DFT results

Ni3 Sc1 Si2 in P6/mmm by r²SCAN => rigidity modulus 101 GPa, Young's modulus E 255 GPa, Poisson's ratio σ 0.26, ρ 5.97 g/cm3, B 174 GPa, universal anisotropic index 0.09